SrIn2O4 (Pnma) / hybrid DFT (HSE06) / electronic dielectric constant: 3.99 / refractive index (RI): 2.00 / linear birefringence: 0.049 / normal-incidence reflectivity from ε<sub>∞</sub>: 0.111 / electronic contribution to the polarizability: 11.1 Å³ per formula unit
Ac3 Mn1 O9 Zn2 (P-3m1) / r2SCAN+U / volume magnetization μ<sub>0M</sub>: 0.25 T / spin polarization of the density of states at the Fermi level: -100 %
F4 Mg1 Mn1 (P2<sub>1</sub>/c) / r2SCAN + SOC / magnetocrystalline anisotropy energy per unit volume: 0.070 MJ/m³ / magnetic anisotropy energy (MAE): 0.031 meV per magnetic atom
As1 Ga1 Sc4 Se2 (P2/m) / DFT (r2SCAN) / bare Drude plasma energy: 2.56 eV / minimum unscreened plasma energy over polarizations: 2.38 eV / energy of the lowest plasmon mode: 17.47 eV / solar absorptance of an opaque sample: 56 % / visible light transmission (VLT) through a 10 nm film: 40 % / hyperbolic window width: 0.00 eV